First-principles data

We ran DFT-r2SCAN on Sr₃Rh₂O₆ [R3̄c, No. 167] (T = 300 K) and found that its lattice thermal conductivity is 4.9 W/(m K), its isotopically pure lattice thermal conductivity is 4.9 W/(m K), its lattice thermal conductivity in 100 nm grains is 3.7 W/(m K), its lattice thermal diffusivity is 1.9 mm²/s, its isochoric heat capacity is 2.55 MJ/(m³ K) and its heat capacity weighted anharmonic linewidth percent of frequency is 2.5. We ran r2SCAN+U on Ca3NiMnO6 [R-3c] (at 600 K) and found that its lattice thermal conductivity (a) is 2.3 W/(m K), its lattice thermal conductivity (b) is 2.3 W/(m K) and its lattice thermal conductivity (c) is 3.5 W/(m K). When double perovskite La₂CoPtO₆ (T = 300 K) is calculated with r2SCAN+U, the lattice thermal conductivity (a) is 4.9 W/(m K), the lattice thermal conductivity (b) is 4.1 W/(m K) and the lattice thermal conductivity (c) is 4.8 W/(m K). When Ca3WO6 [P21/c] (at 300 K) is calculated with DFT-r2SCAN, the lattice thermal conductivity (a) is 2.5 W/(m K), the lattice thermal conductivity (b) is 2.6 W/(m K) and the lattice thermal conductivity (c) is 2.5 W/(m K). We ran DFT-r2SCAN on BaTiN2 [P4/nmm] (at 600 K) and found that its lattice thermal conductivity is 4.7 W/(m K), its isotopically pure lattice thermal conductivity is 4.7 W/(m K), its lattice thermal conductivity in 100 nm grains is 3.6 W/(m K), its lattice thermal diffusivity is 1.9 mm²/s, its isochoric heat capacity is 2.43 MJ/(m³ K) and its heat capacity weighted anharmonic linewidth percent of frequency is 3.7. When Ba2IrO5 [Pnma] (at 300 K) is calculated with DFT-r2SCAN, the lattice thermal conductivity is 1.6 W/(m K), the isotopically pure lattice thermal conductivity is 1.6 W/(m K), the lattice thermal conductivity in 100 nm grains is 1.3 W/(m K), the lattice thermal diffusivity is 0.71 mm²/s, the isochoric heat capacity is 2.25 MJ/(m³ K) and the heat capacity weighted anharmonic linewidth percent of frequency is 2.9. We ran r2SCAN+U on O'3-NaNiO2 [C2/m] (at 300 K) and found that its lattice thermal conductivity is 17 W/(m K), its isotopically pure lattice thermal conductivity is 18 W/(m K), its lattice thermal conductivity in 100 nm grains is 13 W/(m K), its lattice thermal diffusivity is 5.3 mm²/s, its isochoric heat capacity is 3.27 MJ/(m³ K) and its heat capacity weighted anharmonic linewidth percent of frequency is 1.6. We ran DFT-r2SCAN on ordered Ba₀.₅Sr₁.₅Ge [Pmc2₁, No. 26] (T = 600 K) and found that its lattice thermal conductivity (a) is 0.54 W/(m K), its lattice thermal conductivity (b) is 0.57 W/(m K) and its lattice thermal conductivity (c) is 0.50 W/(m K). We ran r2SCAN+rVV10 on CaBi2O4 [C2/m] (at 600 K) and found that its lattice thermal conductivity is 2.1 W/(m K), its isotopically pure lattice thermal conductivity is 2.1 W/(m K), its lattice thermal conductivity in 100 nm grains is 1.9 W/(m K), its lattice thermal diffusivity is 0.92 mm²/s, its isochoric heat capacity is 2.34 MJ/(m³ K) and its heat capacity weighted anharmonic linewidth percent of frequency is 7.4. When CaPd(BO₃)₂ [R3̄, No. 148] (T = 300 K) is calculated with DFT-r2SCAN, the lattice thermal conductivity is 14 W/(m K), the isotopically pure lattice thermal conductivity is 15 W/(m K), the lattice thermal conductivity in 100 nm grains is 8.7 W/(m K), the lattice thermal diffusivity is 5.8 mm²/s, the isochoric heat capacity is 2.45 MJ/(m³ K) and the heat capacity weighted anharmonic linewidth percent of frequency is 0.99. When Fe₂ZrO₅ [Cmcm, No. 63] (T = 600 K) is calculated with r2SCAN+U, the lattice thermal conductivity (a) is 3.2 W/(m K), the lattice thermal conductivity (b) is 3.1 W/(m K) and the lattice thermal conductivity (c) is 4.0 W/(m K). When MnInCr2O6 [P1] (at 600 K) is calculated with r2SCAN+U, the lattice thermal conductivity is 4.9 W/(m K), the isotopically pure lattice thermal conductivity is 4.9 W/(m K), the lattice thermal conductivity in 100 nm grains is 3.5 W/(m K), the lattice thermal diffusivity is 1.3 mm²/s, the isochoric heat capacity is 3.63 MJ/(m³ K) and the heat capacity weighted anharmonic linewidth percent of frequency is 3.0. We ran DFT-r2SCAN on Ag₂Al₂TeS₃ [C2, No. 5] (T = 300 K) and found that its lattice thermal conductivity is 0.76 W/(m K), its isotopically pure lattice thermal conductivity is 0.77 W/(m K), its lattice thermal conductivity in 100 nm grains is 0.63 W/(m K), its lattice thermal diffusivity is 0.48 mm²/s, its isochoric heat capacity is 1.60 MJ/(m³ K) and its heat capacity weighted anharmonic linewidth percent of frequency is 4.7. When CsAlF4·2H2O [C2/c] (at 300 K) is calculated with DFT-r2SCAN, the lattice thermal conductivity (a) is 1.3 W/(m K), the lattice thermal conductivity (b) is 0.81 W/(m K) and the lattice thermal conductivity (c) is 1.2 W/(m K). We ran r2SCAN+rVV10 on magnesium hexafluoroantimonate (MgSb₂F₁₂) [C2, No. 5] (T = 300 K) and found that its lattice thermal conductivity is 1.8 W/(m K), its isotopically pure lattice thermal conductivity is 1.8 W/(m K), its lattice thermal conductivity in 100 nm grains is 1.5 W/(m K), its lattice thermal diffusivity is 0.67 mm²/s, its isochoric heat capacity is 2.63 MJ/(m³ K) and its heat capacity weighted anharmonic linewidth percent of frequency is 2.8. We ran DFT-r2SCAN on Ba₂ZnN₂ [I4/mmm, No. 139] (T = 300 K) and found that its lattice thermal conductivity is 2.8 W/(m K), its isotopically pure lattice thermal conductivity is 2.8 W/(m K), its lattice thermal conductivity in 100 nm grains is 2.3 W/(m K), its lattice thermal diffusivity is 1.7 mm²/s, its isochoric heat capacity is 1.63 MJ/(m³ K) and its heat capacity weighted anharmonic linewidth percent of frequency is 4.4.